Calculated properties

CaFeGaO4 (Cmcm, orthorhombic) by r2SCAN+U → elastic constant (C44) 12.7 GPa, elastic constant (C55) 30.5 GPa, elastic constant (C66) 28.1 GPa
NaTl2InCl4 (P2/m, monoclinic) by r2SCAN+rVV10 → hole mass (at 18° from the normal to the bc plane) 0.34 m_e, hole mass (at 18° from c) 0.42 m_e, hole mass (along b) 0.46 m_e
PaSn2Se4 (Pbam) by r2SCAN+rVV10 → magnetic moment 0.00 μB per atom
Ca4NiSn8 (Pmm2, orthorhombic) by r2SCAN → volume 26.2 Å³ per atom
BiTeF (P4/nmm, tetragonal), wavelength: 193 by HSE06 with independent particles → absorption coefficient at 193 nm on HSE06's bands 140.45 per μm, electronic permittivity by independent particles on HSE06's bands 22.17
monazite-type terbium(III) phosphate, (010) facet by r2SCAN → surface energy 0.72 J/m²
amorphous hafnium aluminum silicon oxynitride (Al/(Hf+Al+Si) = 0.05, Si/(Hf+Al+Si) = 0.05, N/(N+O) = 0.5) by r2SCAN+rVV10 (remark: a learned potential made the glass; this method failed its lab check; its conductivities tend to be low) → Allen-Feldman thermal conductivity (100 K) 0.393 W/(m K), Allen-Feldman thermal conductivity (150 K) 0.532 W/(m K), Allen-Feldman thermal conductivity (200 K) 0.643 W/(m K), Allen-Feldman thermal conductivity (250 K) 0.728 W/(m K), Allen-Feldman thermal conductivity (400 K) 0.870 W/(m K), Allen-Feldman thermal conductivity (500 K) 0.916 W/(m K)
Cu4TeS3 (Pmn21, orthorhombic) by r2SCAN → mean Bader charge (Cu) 0.54 e, mean Bader charge (Te) -0.05 e, mean Bader charge (S) -0.71 e
CaPt2AlSn (P4/nmm) by r2SCAN → elastic constant (C11) 114 GPa, elastic constant (C12) 77.3 GPa, elastic constant (C13) 107 GPa, elastic constant (C33) 161 GPa, elastic constant (C44) 36.2 GPa, elastic constant (C66) 9.6 GPa
MgCoFe2Mo2O8 (C2/m) by r2SCAN+U → magnetic moment 0.07 μB per atom
Zr3O3N2 (Cmcm) by r2SCAN → electron mass (along a) 0.41 m_e, electron mass (along c) 3.0 m_e, electron mass (along b) 4.0 m_e
WMoSeS3 (P3m1, trigonal), holes by HSE06+SOC → Seebeck coefficient at 600 K (doping 1e+18 per cm³) 575 μV/K, Seebeck coefficient at 600 K (doping 1e+19 per cm³) 378 μV/K, Seebeck coefficient at 600 K (doping 1e+20 per cm³) 189 μV/K, Seebeck coefficient at 600 K (doping 1e+21 per cm³) 70 μV/K